First-principles data

According to r2SCAN, Ce2Ir3Si5 (Ibam) has a convex hull distance ΔE_hull of 0.0 meV/atom, a cohesive energy of 6.30 eV atom⁻¹, a density of states at the Fermi level of 0.57 per eV per atom, an unrenormalised electronic heat capacity coefficient of 13.4 mJ/(mol K²), a mass density of 9.73 g cm⁻³ and a ΔEf with SOC of -1.033 eV atom⁻¹.
At the r2SCAN level, YbMg2FeH8 (P-3m1) shows a convex hull distance ΔE_hull of 15 meV/atom, a cohesive energy of 2.81 eV atom⁻¹, a density of states at the Fermi level of 0.09 per eV per atom, an unrenormalised electronic heat capacity coefficient of 2.4 mJ/(mol K²), a mass density of 4.63 g cm⁻³ and a ΔEf with SOC of -0.402 eV atom⁻¹.
According to r2SCAN, tetragonal Y2RuIr3Si4 (No. 115) has a convex hull distance ΔE_hull of 47 meV/atom, a cohesive energy of 6.55 eV atom⁻¹, a density of states at the Fermi level of 0.43 per eV per atom, an unrenormalised electronic heat capacity coefficient of 10.1 mJ/(mol K²), a mass density of 9.69 g cm⁻³ and a ΔEf with SOC of -1.090 eV atom⁻¹.
At the a learned potential, harmonic, at constant volume, without any electrons' part, on a structure that the potential relaxed and DFT didn't level, tetragonal dimolybdenum nitride (Mo2N) (No. 141) shows a MLIP harmonic CV(298 K) of 60.3 J/(mol K). In the lab, Mo2N (phase not stated) shows a heat capacity of 60.3 J/(mol K) (294 K, approximate value).
At the r2SCAN level, monoclinic Ti2Se3 (No. 15) shows a convex hull distance ΔE_hull of 85 meV/atom, a cohesive energy of 4.66 eV atom⁻¹, a density of states at the Fermi level of 0.37 per eV per atom, an unrenormalised electronic heat capacity coefficient of 4.40 mJ/(mol K²) and a mass density of 5.38 g cm⁻³.
At the PBEsol+DMFT level, trigonal RuCo2NiAl2 (No. 156) (under 5 GPa) shows a coefficient of the T-linear term in the electronic heat capacity of 31.980 mJ/(mol K²).
At the r2SCAN level, orthorhombic ScMgPd2Al4 (No. 38) shows a convex hull distance ΔE_hull of 29 meV/atom, a cohesive energy of 4.21 eV atom⁻¹, a density of states at the Fermi level of 0.35 per eV per atom, an unrenormalised electronic heat capacity coefficient of 6.64 mJ/(mol K²) and a mass density of 4.71 g cm⁻³.
According to PBEsol+DMFT, Ti2SnS5Se (P3m1) has a coefficient of the T-linear term in the electronic heat capacity of 0.846 mJ/(mol K²).
At the r2SCAN level, V12FeSi3 (Pmmm) shows a convex hull distance ΔE_hull of 3 meV/atom, a cohesive energy of 5.07 eV atom⁻¹, a density of states at the Fermi level of 0.91 per eV per atom, an unrenormalised electronic heat capacity coefficient of 34.2 mJ/(mol K²) and a mass density of 6.15 g cm⁻³.
At the a learned potential, harmonic, on a structure that the potential relaxed and DFT didn't level, triclinic W3Se5S5 (No. 1) shows an upper-to-lower edge frequency ratio of the lowest phonon band gap (machine-learning potential, 1 if no gap) of 1.17, a MLIP zero-point energy E_ZPE of 42.8 meV/atom and a MLIP vibrational entropy S_vib at 298 K of 384 J/(mol K).
At the PBEsol+DMFT level, ZrTiGeSi3 (C2) shows a coefficient of the T-linear term in the electronic heat capacity of 5.436 mJ/(mol K²).
According to r2SCAN, tetragonal Y2CoPd (No. 123) has a convex hull distance ΔE_hull of 5 meV/atom, a cohesive energy of 4.78 eV atom⁻¹, a density of states at the Fermi level of 0.45 per eV per atom, an unrenormalised electronic heat capacity coefficient of 4.24 mJ/(mol K²) and a mass density of 6.95 g cm⁻³.
According to r2SCAN, monoclinic LuCuSe2 (No. 12) has a softest optical mode frequency at q = 0 (negative if unstable) of 53.13 1/cm, a mean coefficient of linear thermal expansion at T = 300 K of 14.63 10⁻⁶/K, a thermodynamic Grüneisen parameter γth at 300 K of 1.402, an isobaric heat capacity at 300 K of 97.96 J/(mol K) and a standard entropy at 298.15 K of 158.04 J/(mol K).
According to r2SCAN, tetragonal NbMn2Pt3 (No. 123) has a convex hull distance ΔE_hull of 9 meV/atom, a cohesive energy of 5.72 eV atom⁻¹, a density of states at the Fermi level of 0.24 per eV per atom, an unrenormalised electronic heat capacity coefficient of 3.42 mJ/(mol K²), a mass density of 14.33 g cm⁻³ and a ΔEf with SOC of -0.719 eV atom⁻¹.
At the r2SCAN level, monoclinic SrAg3In9 (No. 12) shows a convex hull distance ΔE_hull of 55 meV/atom, a cohesive energy of 2.61 eV atom⁻¹, a density of states at the Fermi level of 0.38 per eV per atom, an unrenormalised electronic heat capacity coefficient of 11.4 mJ/(mol K²) and a mass density of 7.60 g cm⁻³.
According to PBEsol+DMFT, tetragonal Ni5Cu (No. 123) (fixed Ni5Ag cell) has a coefficient of the T-linear term in the electronic heat capacity of 157.08 mJ/(mol K²).